Simulation summary

formula	space group	functional	result
Cs2RuO4Cl2	R3m, rhombohedral	r²SCAN	total spin moment 0.00 μB per formula unit
Ce2Pd4In5	P2_1/m, monoclinic	r²SCAN	net magnetic moment 0.00 μB per formula unit